Computed values

According to HSE06, C₂Cs₂CuO₆ (Fdd2, no. 43) has a calculated smallest direct gap of 3.68 eV.
According to r²SCAN, ordered Ba₀.₇₅Ca₀.₂₅Pd₂ (R3m, no. 160) has a 5p orbital population per Ba atom (occupied states) of 5.9, a normalized first moment of the occupied Ba 5p projected density of states about EF of -13.82 eV, a 4d orbital population per Pd atom (occupied states) of 9.5 and a normalized first moment of the occupied Pd 4d projected density of states about EF of -2.70 eV.
At the r²SCAN level, Cu₃F₈Zn (P1, no. 1) shows a C44 of 11.1 GPa, a C55 of 15.1 GPa, a C66 of 28.3 GPa, a C14 of 10.4 GPa, a C15 of 1.3 GPa and a C16 of -12.1 GPa.
At the r²SCAN level, Ga₄Mn₅V (P4/mmm, no. 123) shows a C11 of 107 GPa, a C12 of 73.3 GPa, a C13 of 65.8 GPa, a C33 of 121 GPa, a C44 of 62.0 GPa and a C66 of 85.7 GPa.
At the HSE06 + SOC level, hole transport in Cu₃Se₂TaTe₂ (Cmm2, no. 35) shows a (PF/τ)_max (300 K, abs(S) ≥ 100 μV/K) of 2.6 ×10¹⁰ W/(m K² s) and a (PF/τ)_max (600 K, abs(S) ≥ 100 μV/K) of 12 ×10¹⁰ W/(m K² s).
At the PET-OMat-S (machine-learned potential) level, FeIr₂Rh (I4̄m2, no. 119) shows a lowest zone-centre optic mode frequency (negative when imaginary) of 134.2 cm-1.
According to r²SCAN, HfMnV (Imma, no. 74) has a magnetic moment of 0.09 Bohr magnetons per atom.
At the r²SCAN level, Hf4Zn2Al5 (P2/m) shows a reflectivity at 450 nm of 51 %, a reflectivity at 550 nm of 55 %, a reflectivity at 633 nm of 56 % and a reflectivity at 650 nm of 56 %.